* Sc6MgIr5 in Immm, No. 71: r2SCAN E_hull 15 meV atom⁻¹, crystal binding energy relative to isolated atoms 6.09 eV per atom, density of states at the Fermi level 0.35 per eV per atom, γ_band 9.8 mJ/(mol K²), density 10.14 g/cc, formation energy per atom including spin-orbit coupling -0.951 eV per atom
* Ag3Sn4 in C2/m, No. 12: r2SCAN E_hull 108 meV atom⁻¹, crystal binding energy relative to isolated atoms 2.99 eV per atom, density of states at the Fermi level 0.35 per eV per atom, γ_band 5.81 mJ/(mol K²), density 8.08 g/cc, formation energy per atom including spin-orbit coupling 0.110 eV per atom
* LaNi4Au8 in I4/mmm, No. 139: r2SCAN E_hull 42 meV atom⁻¹, crystal binding energy relative to isolated atoms 4.06 eV per atom, density of states at the Fermi level 0.49 per eV per atom, γ_band 15.1 mJ/(mol K²), density 14.98 g/cc, formation energy per atom including spin-orbit coupling -0.232 eV per atom
* Na2CuMnS4 in C2, No. 5: r2SCAN E_hull 116 meV atom⁻¹, crystal binding energy relative to isolated atoms 3.43 eV per atom, density of states at the Fermi level 0.11 per eV per atom, γ_band 2.08 mJ/(mol K²), density 2.88 g/cc
* Ir4CuGa3 in I4/mmm, No. 139: r2SCAN E_hull 6 meV atom⁻¹, crystal binding energy relative to isolated atoms 5.46 eV per atom, density of states at the Fermi level 0.29 per eV per atom, γ_band 5.36 mJ/(mol K²), density 15.96 g/cc, formation energy per atom including spin-orbit coupling -0.325 eV per atom
* La2Rh4SnGe3 in P-4m2, No. 115: r2SCAN E_hull 30 meV atom⁻¹, crystal binding energy relative to isolated atoms 5.35 eV per atom, density of states at the Fermi level 0.56 per eV per atom, γ_band 13.2 mJ/(mol K²), density 8.82 g/cc, formation energy per atom including spin-orbit coupling -0.900 eV per atom
* Rh6CuZn5 in Immm, No. 71: r2SCAN E_hull 30 meV atom⁻¹, crystal binding energy relative to isolated atoms 3.99 eV per atom, density of states at the Fermi level 0.82 per eV per atom, γ_band 23.2 mJ/(mol K²), density 10.56 g/cc
* Sc2CoGa8 in P4/mmm, No. 123: r2SCAN E_hull 0.0 meV atom⁻¹, crystal binding energy relative to isolated atoms 3.69 eV per atom, density of states at the Fermi level 0.32 per eV per atom, γ_band 8.4 mJ/(mol K²), density 6.60 g/cc